{"compound": "ordered Hg₀.₂₅Zn₀.₇₅Se", "space_group": "Pmn2₁, orthorhombic", "system": "conduction electrons", "method": "r2SCAN + SOC", "maximum PF/τ at 300 K [×10¹⁰ W/(m K² s)]": 1.2, "maximum PF/τ at 600 K [×10¹⁰ W/(m K² s)]": 3.4, "maximum PF/τ at 900 K [×10¹⁰ W/(m K² s)]": 6.1}
{"compound": "B₂O₆SrZr", "space_group": "R3̄, rhombohedral", "system": "free holes", "method": "HSE06 + SOC", "maximum PF/τ at 300 K [×10¹⁰ W/(m K² s)]": 19, "maximum PF/τ at 600 K [×10¹⁰ W/(m K² s)]": 25, "maximum PF/τ at 900 K [×10¹⁰ W/(m K² s)]": 24}
{"compound": "SrCdBi2", "space_group": "I4/mmm", "system": "holes", "method": "HSE06 + SOC", "maximum PF/τ at 300 K [×10¹⁰ W/(m K² s)]": 26, "maximum PF/τ at 600 K [×10¹⁰ W/(m K² s)]": 24, "maximum PF/τ at 900 K [×10¹⁰ W/(m K² s)]": 7.6}
{"compound": "PbCl2-type ThS2", "space_group": "Pnma", "system": "holes", "method": "HSE06 + SOC", "maximum PF/τ at 300 K [×10¹⁰ W/(m K² s)]": 12, "maximum PF/τ at 600 K [×10¹⁰ W/(m K² s)]": 35, "maximum PF/τ at 900 K [×10¹⁰ W/(m K² s)]": 56}